Computed values

With r2SCAN, we obtain for monoclinic NbPd$_{6}$Pt$_{2}$ (C2/m) an elastic constant C$_{11}$ of 273 GPa, an elastic constant C$_{12}$ of 178 GPa, an elastic constant C$_{13}$ of 171 GPa, an elastic constant C$_{22}$ of 278 GPa, an elastic constant C$_{23}$ of 188 GPa and an elastic constant C$_{33}$ of 279 GPa.